Simulation summary

crystal & symmetry & functional & remark & result \\
\hline
B2PN & Amm2 & LDA & - & unit cell volume 94.29 Å³; number of formula units Z 2 \\
wurtzite-derived Zn2PN3 & - & PET-OMAD-S (machine-learned potential) & - & unit cell volume (24 atoms) 249.9 Å³; volume per atom 10.41 Å³ \\
Ti15CrC13 & R3m & PBEsol & - & unit cell volume (hexagonal axes) 938.7 Å³; number of atoms in the cell 87 \\
HfZrSe4 & I-4m2 & PBEsol & - & unit cell volume 303.6 Å³; number of formula units Z 2; volume per atom 25.30 Å³ \\
Mo6Fe3RhN2 & P21 & r²SCAN & - & unit cell volume (24 atoms) 304.3 Å³; volume per atom 12.68 Å³ \\
AlGa3O6 & R3 & PBE & - & unit cell volume (hexagonal axes) 292.5 Å³; number of atoms in the cell 30 \\
La2IrSi3 & P6/mmm & r²SCAN & - & unit cell volume (Z = 2) 260.9 Å³ \\
HfSiC2 & P3m1 & PBE & - & unit cell volume 213.4 Å³; number of formula units Z 4 \\
CsSr2As & R-3m & optB86b-vdW & - & unit cell volume (hexagonal axes) 651.4 Å³; number of atoms in the cell 12; volume per atom 54.28 Å³ \\
Ir7Ni & C2/m & GFN1-xTB (tight binding) & - & unit cell volume 238.0 Å³; number of atoms in the cell 16 \\
MoZn4In8Sn3P16 & P-4m2 & r²SCAN & - & unit cell volume 764.2 Å³; number of atoms in the cell 32 \\
Sr3Ge2N2 & P21/m & r²SCAN & - & unit cell volume (14 atoms) 312.8 Å³ \\
Zr2Nb2Ta4Si3Ge & I4mm & MACE-MPA-0 (machine-learned potential) & - & unit cell volume (24 atoms) 423.2 Å³; volume per atom 17.63 Å³ \\
wurtzite CdS & - & HSE06+D3 & - & unit cell volume (4 atoms) 98.08 Å³ \\
NaRhSe2 & R-3m & HISS & - & unit cell volume (hexagonal axes) 242.5 Å³; number of formula units Z 3 \\
ABW-type CsAlSiO4 & - & SevenNet-l3i5 (machine-learned potential) & - & unit cell volume 475.7 Å³; number of formula units Z 4 \\
Sc3AsS2Se4 & Cm & HSE06+D3(BJ) & - & unit cell volume 429.5 Å³; number of atoms in the cell 20 \\
ZrSi4CGe4 & R3m & LDA & - & unit cell volume (hexagonal axes) 572.7 Å³; number of formula units Z 3 \\
Zr3AgAu5Al3 & Imm2 & r²SCAN & - & unit cell volume (Z = 2) 434.1 Å³ \\
Ru2P & Fm-3m & r²SCAN & - & unit cell volume 167.5 Å³; number of formula units Z 4; volume per atom 13.96 Å³ \\
2H-CuAlO2 & P63/mmc & PBEsol+D3(BJ) & - & unit cell volume 78.54 Å³; number of formula units Z 2 \\
TaNb3C4 & Pm-3m & r²SCAN+SOC & - & unit cell volume 89.72 Å³; number of formula units Z 1 \\
NbFeSb & F-43m & r²SCAN & - & unit cell volume 208.2 Å³; number of formula units Z 4 \\
Hf5O2 & C2/c & r²SCAN & - & unit cell volume (28 atoms) 455.3 Å³ \\
TiTaW4 & Cmmm & PBEsol & - & unit cell volume 191.0 Å³; number of atoms in the cell 12 \\
CaH2 & P4/nmm & r²SCAN+rVV10+SOC & - & unit cell volume (Z = 2) 71.85 Å³ \\
MgZn5Se6 & P3m1 & PBEsol & - & unit cell volume (Z = 1) 275.6 Å³ \\
β-MnB & - & rev-vdW-DF2 & - & unit cell volume (8 atoms) 66.00 Å³; volume per atom 8.250 Å³ \\
K2Zr3OF12 & R-3m & r²SCAN & - & unit cell volume (hexagonal axes, Z = 6) 1472 Å³; volume per atom 13.63 Å³ \\
Sr3Os2Tc2O12 & P-4 & r²SCAN & - & unit cell volume 238.8 Å³; number of atoms in the cell 19; volume per atom 12.57 Å³ \\
NaInRuH6 & P312 & PBEsol & - & unit cell volume (9 atoms) 101.2 Å³ \\
TaBi2SbO10 & P4mm & MACE-MPA-0 (machine-learned potential) & doubtful: it relaxed to a cell whose proportions differ from the given one's by over 8% & unit cell volume 316.5 Å³; number of formula units Z 1 \\